[rVV10] C48H20Cl4 (#2): min. optical phonon freq. at Γ (imag. as negative) = 23.71 cm^-1
[r2SCAN] LaCu2Al3 (#63): atomic volume = 17.9 Å³ per atom
[r2SCAN+rVV10] Sc5Si3(0001) grown on trigonal La2O3(01-11), fit 2: shortest distance across the interface = 1.99 Å, interface dipole barrier = 2.09 eV
[r2SCAN + spin-orbit coupling] MgS2O6·6H2O (#2): spin splitting ΔEVB = 0.00 meV, spin-splitting coefficient αVB = 0.00 eV Å, conduction band spin-splitting energy = 0.00 meV, conduction-band spin-splitting coefficient α = 0.00 eV Å
[Slack's formula on r2SCAN+rVV10's elastic constants] CdBe4Te5 (#115): κL (Slack, 300 K) = 3.0 W/m-K
[r2SCAN] Al5As2PSe3 (#25): max. phonon frequency = 457 cm^-1, frequency of the highest longitudinal optical (LO) mode at the Γ point = 457 cm^-1, average phonon frequency = 239 cm^-1, Debye temperature ΘD based on the mean phonon frequency ⟨ω⟩ = 458 K, largest phonon DOS gap = 12 cm^-1, ZPVE = 44.4 meV/atom
[r2SCAN] AgPtBr2F4 (#12): bare plasma frequency ωpl = 2.32 eV, Fermi velocity vF (rms) = 3.18 ×10⁵ m/s, λ × ρ0 = 33.2 ×10⁻¹⁶ Ω m², smallest principal plasma frequency = 0.59 eV, max. plasma freq. = 3.80 eV, ρλ product along the best axis = 13.6 ×10⁻¹⁶ Ω m²
[r2SCAN+rVV10] C20H25NO5 (#1): compression modulus = 12 GPa
[r2SCAN] CaCo9Si4 (#140): minimum Co–Co interatomic distance = 2.25 Å, nearest-neighbour Co–Si distance = 2.29 Å, nearest-neighbour Ca–Co distance = 3.11 Å
[HSE06 + spin-orbit coupling] Nb2Se9 (#2), conduction electrons: maximum PF/τ at 300 K = 12 ×10¹⁰ W/(m K² s), maximum PF/τ at 600 K = 24 ×10¹⁰ W/(m K² s), maximum PF/τ at 900 K = 29 ×10¹⁰ W/(m K² s)
[r2SCAN] Cu3ZnSi (R-3m): nearest-neighbour Cu–Si distance = 2.37 Å, nearest-neighbour Cu–Zn distance = 2.54 Å
[PBEsol] Sc3CoIn2 (P4/mmm): D(E) averaged from about 0.4 eV below to about 0.4 eV above EF = 0.611 states/eV per atom, electron spin polarization in an energy window around EF = -5.04 %, maximum local spin moment = 0.844 Bohr magnetons
[r2SCAN] BaAu5Ga2 (#71): average Bader volume of Ba = 25.3 Å3, average Bader volume of Au = 23.2 Å3, average Bader volume of Ga = 14.4 Å3
[the study of a defect (r2SCAN, against HSE06's band edges)] Sc2SiO5 (#14), He interstitial: defect formation energy at mid-gap under the most favorable growth conditions = 1.13 eV, energy to form the interstitial from its elemental reservoir at a mid-gap Fermi level = 1.13 eV
[r2SCAN] Ca2Pt4CuSn3 (#115): total DOS at the Fermi energy calculated with SOC = 0.49 per eV per atom
[HSE06] LiO2 (Pbca): computed direct band gap = 2.27 eV
[PBEsol] Mg2AgInTe4 (I-42m), Cd substituting for In, 1 in 5: substitutional energy = 0.72 eV
[EAM (force field)] ZrTa2Fe3 (#123), under biaxial strain of -1.2% in the (001) plane: E(ε) − E(0) = 1.227 meV/atom, mean in-plane normal stress in the tension-positive convention = -1.086 GPa
[HSE06+D3(BJ)] TaSnS3Te (#156): min. optical phonon freq. at Γ (imag. as negative) = 16.86 cm^-1
[r2SCAN + spin-orbit coupling] Ba3Te2Se (#71), conduction electrons: thermopower S with 1e+18 carriers/cm³ at 300 K = -493 μV/K, thermopower S with 1e+19 carriers/cm³ at 300 K = -298 μV/K, thermopower S with 1e+20 carriers/cm³ at 300 K = -124 μV/K, thermopower S with 1e+21 carriers/cm³ at 300 K = -31 μV/K
[HSE06] ScIn2AlN4 (#25): calculated density = 6.628 g/cc, avg. NN distance rNN = 2.167 Å, lattice parameter a = 3.146 Å, b-axis lattice constant = 4.501 Å, unit-cell edge length c = 6.327 Å, mean bond length between the Al site and its 6 nearest neighbours = 2.156 Å
[r2SCAN with HSE06 band edges] zinc-blende GeSi (F-43m), Co on Ge's site: ZPL energy for electron capture by the 0 charge state = 0.65 eV, relaxation energy E_rel (electron capture, initial charge 0) = 0.29 eV, average phonon energy for electron capture in charge state 0 = 27 meV, lower bound on the Huang–Rhys factor S for electron capture in charge state 0 = 10.8, classical electron capture barrier for charge state 0 = 0.11 eV, vertical emission energy for radiative electron capture by the 0 state = 0.36 eV
[r2SCAN and r2SCAN+rVV10] SnTeSe4 (#12): ε∞ = 14.0, ionic dielectric constant = 37.1, n = 3.74, double refraction = 1.125, sub-gap reflectivity R = 0.334, electronic contribution to the polarizability = 31.6 Å³ per formula unit
[r2SCAN+rVV10] YSb3Te6 (#160): atomic volume = 33.1 Å³ per atom
[r2SCAN] Th2FeB10 (Pbam): ε1 at 633 nm = 7.8, imaginary part of the relative permittivity at 633 nm = 12
[r2SCAN+rVV10] LiTbTe2 (P-3m1): nearest-neighbour Li–Te distance = 3.02 Å, nearest-neighbour Tb–Te distance = 3.08 Å
[r2SCAN] MgTiF6 (#148): atomic volume = 13.2 Å³ per atom
[r2SCAN] Ti4Ta2Mo (#2): unscreened Drude plasma energy = 3.69 eV, lowest principal unscreened plasma frequency = 3.40 eV, ħω of the lowest plasmon = 19.38 eV, plasmonic FOM (−Re ε/Im ε) at 633 nm = 0.16, solar absorptance of an opaque sample = 37 %, light transmittance τv of a 10 nm layer = 24 %
[r2SCAN+rVV10] CsTl2AcBr6 (#146): computed band gap = 4.13 eV
[r2SCAN] Ca2Zr7O16 (#148): peak center of the strongest Raman line = 192 cm^-1, percentage share of the strongest Raman line in the spectrum's area = 12, Raman scattering efficiency S of the strongest mode = 72 ×10⁻⁹ per cm per sr, Raman efficiency (total) = 590 ×10⁻⁹ per cm per sr, average electronic contribution to the dielectric constant = 4.48
[HSE06 + spin-orbit coupling] KCu3Te2 (#12): undoped electrical conductivity over relaxation time along the best-conducting direction at 900 K = 0.0050 ×10¹⁸ per Ω m s, σ/τ (no doping, second principal direction, T = 900 K) = 0.0022 ×10¹⁸ per Ω m s, undoped σ/τ along the least conducting axis at 900 K = 0.00086 ×10¹⁸ per Ω m s
[r2SCAN] Ni2RhPt9 (P4/mmm): calculated density = 18.8 g/cc